When Pt3InGa2 (P21/m, no. 11) is calculated with r2SCAN, the interband ε2 at 0.5 eV is 50, the interband ε2 at 0.75 eV is 29, the interband ε2 at 1 eV is 28, the interband ε2 at 1.25 eV is 24, the interband ε2 at 1.5 eV is 19 and the interband ε2 at 2 eV is 16.